[r2SCAN+rVV10 with HSE06 band edges] Im-3m Cr(111) on I222 Ag2BaSnSe4(010) (remark: this method failed a lab check: a barrier's change between two metals on one substrate): Ec − EF at the interface = 0.13 eV, EF − Ev at the interface = 0.74 eV
[r2SCAN with HSE06 band edges] VNi3/GaAs (110) interface (remark: this method failed its lab check): Ec − EF at the interface = 0.63 eV, EF − Ev at the interface = 0.59 eV
[r2SCAN+rVV10 with HSE06 band edges] Pd(111) on HfO2(111) (baddeleyite structure): Ec − EF at the interface = 2.47 eV
[r2SCAN+rVV10 with HSE06 band edges] Pm-3m YAg (110)/Ia-3 Gd2O3 (110) Schottky contact (remark: this method failed a lab check: a barrier's change between two metals on one substrate; 4f levels left out): Ec − EF at the interface = 0.84 eV, EF − Ev at the interface = 4.55 eV
[r2SCAN+rVV10 with HSE06 band edges] Fm-3m LaTe(100) on P-4m2 AlInAs2(100) [zincblende (110)] (remark: this method failed a lab check: a barrier's change between two metals on one substrate): Ec − EF at the interface = 0.74 eV, EF − Ev at the interface = 0.65 eV
[r2SCAN+rVV10 with HSE06 band edges] Pt(111) on La2SiO5(100) (X1 oxyorthosilicate structure): Ec − EF at the interface = 3.55 eV
[r2SCAN+rVV10 with HSE06 band edges] Im-3m Ta (110)/Pna2_1 LiB3O5 (100) Schottky contact (remark: this method failed a lab check: a barrier's change between two metals on one substrate): Ec − EF at the interface = 3.25 eV, EF − Ev at the interface = 5.17 eV
[r2SCAN with HSE06 band edges] Cr/ZnO (000-1) interface (remark: this method failed its lab check): Ec − EF at the interface = -0.40 eV, EF − Ev at the interface = 2.90 eV
[r2SCAN+rVV10 with HSE06 band edges] Cmcm CaAg (001)/I4/mmm Ba2ZrO4 (001) Schottky contact (remark: this method failed a lab check: a barrier's change between two metals on one substrate): Ec − EF at the interface = 0.384 eV, EF − Ev at the interface = 4.23 eV
[r2SCAN+rVV10 with HSE06 band edges] R-3m PtTe (0001)/F-43m BAs (111)B Schottky contact (remark: this method failed a lab check: a barrier's change between two metals on one substrate): Ec − EF at the interface = 1.27 eV, EF − Ev at the interface = 0.483 eV
[r2SCAN+rVV10 with HSE06 band edges] Ccce AuSn4 (010)/Fm-3m LaP (100) Schottky contact (remark: this method failed a lab check: a barrier's change between two metals on one substrate): Ec − EF at the interface = -0.37 eV, EF − Ev at the interface = 0.45 eV
[r2SCAN with HSE06 band edges] Sc/GaP (110) interface (remark: this method failed a lab check: a barrier's change between two contacts on one III–V crystal; this method failed a lab check: a barrier's change between two nitrides or other such compounds on Si or Ge): Ec − EF at the interface = 0.971 eV, EF − Ev at the interface = 1.26 eV
[r2SCAN+rVV10 with HSE06 band edges] P4_2/mnm RuO2 (100)/R-3c GaBO3 (10-11) Schottky contact (remark: this method failed a lab check: a barrier's change between two metals on one substrate): Ec − EF at the interface = 3.26 eV, EF − Ev at the interface = 3.05 eV
[r2SCAN with HSE06 band edges] WNi4/AlGaN2 (0001) interface (remark: this method failed its lab check): Ec − EF at the interface = 1.28 eV, EF − Ev at the interface = 2.91 eV
[r2SCAN+rVV10 with HSE06 band edges] P6_3/mmc Nd (0001)/R-3m ScAlCO (11-20) Schottky contact (remark: this method failed a lab check: a barrier's change between two metals on one substrate; 4f levels left out): Ec − EF at the interface = 0.406 eV, EF − Ev at the interface = 0.763 eV
[r2SCAN+rVV10 with HSE06 band edges] P6_3/mmc Er (0001)/Cc Cu2SiS3 (010) Schottky contact (remark: this method failed a lab check: a barrier's change between two metals on one substrate; 4f levels left out): Ec − EF at the interface = 1.06 eV, EF − Ev at the interface = 1.45 eV